NH4(Cl2)(HCl)Cl (Cm) / optB86b-vdW / magnetic moment per formula unit: 0.00 μB
calcium yttrium aluminate (Cmcm) / DFT (r2SCAN) / total spin moment: 0.00 μB/formula unit
VFe5O8 (C2/m) / PBE+U (remark: another spin order may be lower) / net magnetisation: 5.00 μB per formula unit
Mg1 Tm1 (Pm-3m) / DFT (PBEsol) (remark: other calculations of this phase find no net moment) / magnetic moment: 1.19 μB/formula unit
S3 Tl1 U1 (R-3) / r²SCAN+rVV10 / magnetic moment per formula unit: 0.00 μB
CsKUS3 (C2/c) / r²SCAN+rVV10 / net magnetic moment: 2.00 μB/formula unit
Ag1 Hf1 O6 Sr1 Ta1 (P21) / DFT (r2SCAN) / total spin moment: 0.00 μB per formula unit
Ba2 Bi1 In1 S5 (Cmc21) / hybrid DFT (HSE06) / magnetic moment: 0.00 μB/formula unit